Simulation summary

GaAlCr₂O₆ (R3); r²SCAN+U; gap slope with pressure 12.3 meV/GPa; theoretical gap slope with log volume -2.92 eV; theoretical least direct gap slope with log volume -3.01 eV; log moment slope with log volume 0.16; hydrostatic bulk modulus 238 GPa
NbSiC₂ (P6₃mc); SevenNet-l3i5 (machine-learned potential); shear modulus (Hill average) 59.42 GPa; Young's modulus (Hill average) 160.5 GPa; elastic constant C11 292.0 GPa; elastic constant C12 117.6 GPa; elastic constant C13 122.2 GPa; elastic constant C33 301.6 GPa
AmTc2O8 (P-3m1); HSE06; theoretical gap of one spin 4.44 eV
Mn₃AlB (Pm3̄m); r2SCAN; density 5.16 g/cm³; cohesive energy 4.07 eV/atom; states at Fermi level 0.439 per eV per atom